Computed values

elpasolite cesium silver antimony chloride by DFT-r2SCAN => cell volume V 1229 Å³, number of formula units Z 4, volume per atom 30.72 Å³
Cd₂SnGeSb₄ (Ama2, no. 40) by DFT-r2SCAN => cell volume V 1076 Å³, number of formula units Z 4, volume per atom 33.63 Å³
NiAs-type MnO (P63/mmc) by DFT-HSE06 => cell volume V (Z = 2) 43.68 Å³, volume per atom 10.92 Å³
CdAg (Pm-3m) by PBEsol+U => cell volume V 36.34 Å³, number of atoms in the cell 2
CdHgV4O8 (F-43m) by DFT (LDA) (remark: not the ground state) => cell volume V 634.8 Å³, number of atoms in the cell 56
face-centered cubic platinum by DFT-PBEsol => cell volume V 60.08 Å³, number of atoms in the cell 4
SnVAsO6 (P312) by r²SCAN+rVV10 (remark: not the ground state) => cell volume V (Z = 1) 92.91 Å³
MnIrNiIn (F4̄3m, no. 216) by PET-OMat-S (machine-learned potential) => cell volume V 239.6 Å³, number of formula units Z 4
Ti₉V₁₅O₅₆ (R3, no. 146) by r²SCAN+U => cell volume V (hexagonal axes, Z = 3) 3799 Å³
SrZn₂Sb₂ (P3̄m1, no. 164) by DFT-PBE => cell volume V 139.7 Å³, number of formula units Z 1, volume per atom 27.93 Å³
HfNb₂Ge₂ (P4/mbm, no. 127) by DFT-r2SCAN => cell volume V 172.5 Å³, number of formula units Z 2, volume per atom 17.25 Å³
NbO (niobium monoxide) (Pm3̄m, no. 221) by DFT-r2SCAN => cell volume V (Z = 3) 75.00 Å³
La₂PbSnO₆ (P4/mmm, no. 123) by DFT-r2SCAN => cell volume V 154.2 Å³, number of atoms in the cell 10, volume per atom 15.42 Å³
PdSCl₂ (P1̄, no. 2) by r²SCAN+rVV10 => cell volume V 178.0 Å³, number of atoms in the cell 8
ZrTi4Fe5 (P4/mmm) by EAM (force field) => cell volume V 143.6 Å³, number of formula units Z 1
SrMnGe (P4/nmm, no. 129) by DFT-r2SCAN => cell volume V 601.9 Å³, number of atoms in the cell 24, volume per atom 25.08 Å³
GdCoNi₄ (Cmmm, no. 65) by MACE-MPA-0 (machine-learned potential) => cell volume V 165.8 Å³, number of formula units Z 2
ordered W₀.₇₅Mo₀.₂₅Se₂ (Pmm2, no. 25) by PBE+D3(BJ) => cell volume V 238.1 Å³, number of atoms in the cell 12
CaAcZn₂ (Fm3̄m, no. 225) by DFT-r2SCAN => cell volume V (16 atoms) 438.1 Å³
NiPd (I41/amd) by DFT-r2SCAN => cell volume V 103.4 Å³, number of formula units Z 4
Ti₃Mo₃Sn₂B (P6̄2m, no. 189) by DFT-r2SCAN => cell volume V (Z = 1) 146.5 Å³, volume per atom 16.28 Å³
V₇W₅ (Cmmm, no. 65) by DFT-r2SCAN => cell volume V 345.7 Å³, number of atoms in the cell 24
Mg₂MnRh₅B₂ (P4/mbm, no. 127) by DFT-r2SCAN => cell volume V 256.4 Å³, number of formula units Z 2
titanium dioxide(B) by MACE-MPA-0+D3(BJ) (machine-learned potential) => cell volume V 290.3 Å³, number of atoms in the cell 24
SrMoCoP₂ (I4̄m2, no. 119) by DFT-r2SCAN => cell volume V (10 atoms) 185.0 Å³
ScHfTaO6 (P-31c) by DFT-PBEsol => cell volume V (Z = 2) 215.8 Å³, volume per atom 11.99 Å³
LiTeO₃F (C2/m, no. 12) by rVV10 => cell volume V 347.8 Å³, number of formula units Z 4
MoNi2Ru (P4/mmm) by DFT (LDA) => cell volume V 48.04 Å³, number of atoms in the cell 4
NaGaF₄ (I4̄m2, no. 119) by revPBE => cell volume V (Z = 2) 179.7 Å³, volume per atom 14.98 Å³
NaCa4LaN2 (R-3m) by r²SCAN+rVV10 => cell volume V (hexagonal axes, 24 atoms) 685.9 Å³
CaS₂ (calcium disulfide) (Immm, no. 71) by DFT-PBEsol => cell volume V (6 atoms) 134.7 Å³
Ni₂MnGa (I4/mmm, no. 139) by DFT-PBEsol => cell volume V (Z = 2) 92.75 Å³, volume per atom 11.59 Å³